r2SCAN+U+rVV10 gives Br₆CsInMn₂ in C2/c, #15 a unit-cell volume (40 atoms) of 1385 Å³ and a volume per atom of 34.62 Å³.